DFT results

Within PBE+D3(BJ), BiAsTe in P3m1, #156 is found to have a volume of the unit cell of 258.9 Å³ and a number of formula units Z of 3.
cubic Heusler Mn3Ge in Fm-3m was studied in MACE-MPA-0 (machine-learned potential), where its volume of the unit cell (16 atoms) equals 192.2 Å³ and its volume per atom equals 12.01 Å³.
Pd$_{3}$VS$_{4}$ in P$\bar{4}$3m, #215 was studied in r2SCAN meta-GGA, where its volume of the unit cell equals 181.1 Å³ and its number of atoms in the cell equals 8.
Within r2SCAN meta-GGA, Mg3TiO3N in P4/mmm is found to have a volume of the unit cell of 75.36 Å³ and a number of atoms in the cell of 8.
Within vdW-DF-cx, SrMgSnSe$_{4}$ in Fdd2, #43 is found to have a volume of the unit cell of 6335 Å³ and a number of atoms in the cell of 224.
Within rev-vdW-DF2, 3R-WS$_{2}$ is found to have a volume of the unit cell (hexagonal axes) of 161.7 Å³ and a number of atoms in the cell of 9.
Within r2SCAN meta-GGA, MnPtRhO$_{6}$ in P$\bar{3}$1c, #163 is found to have a volume of the unit cell of 178.9 Å³ and a number of formula units Z of 2.
Within HSE06 hybrid DFT, Sr$_{4}$Ir$_{2}$Cd$_{3}$In in Cm, #8 is found to have a volume of the unit cell of 581.0 Å³ and a number of formula units Z of 2.
MgYAlGe$_{2}$ in P3m1, #156 was studied in DFT (PBEsol), where its volume of the unit cell equals 106.5 Å³ and its number of atoms in the cell equals 5.
Within DFT (PBEsol), TaGaAs in P4/nmm, #129 is found to have a volume of the unit cell of 99.30 Å³ and a number of formula units Z of 2.
Within SevenNet-l3i5 (machine-learned potential), CoSi in Fm-3m is found to have a volume of the unit cell (Z = 4) of 104.7 Å³.
Within rev-vdW-DF2, WMoSe2Te2 in Pm is found to have a volume of the unit cell (6 atoms) of 140.4 Å³.